Computed values

Cu2C2N3H2Br2 in C2/c by DFT-r2SCAN -> B_0 28 GPa
TaPd6Sb in P4/mmm, no. 123 by PET-OMAD-S (machine-learned potential) -> B_0 183 GPa